DFT (r2SCAN) run on Y2AgSi3 in Fmmm finished: cell volume per atom = 19.9 A^3/atom
DFT (r2SCAN) run on EuPdZn in Pnma finished: cell volume per atom = 20.9 A^3/atom